With DFT (PBE), we obtain for Cd3ZnS3Se in #156 a cell volume V (8 atoms) of 204.2 Å³.
With r²SCAN+rVV10, we obtain for TlIn2UTe4 in P2/m a cell volume V of 269.5 Å³ and a number of atoms in the cell of 8.
With MS-PBEl, we obtain for HfZrTi6Ge4 in #38 a cell volume V of 410.0 Å³, a number of formula units Z of 2 and a volume per atom of 17.08 Å³.
With PBE+U, we obtain for CrAsO4 in #14 a cell volume V of 119.2 Å³ and a number of atoms in the cell of 12.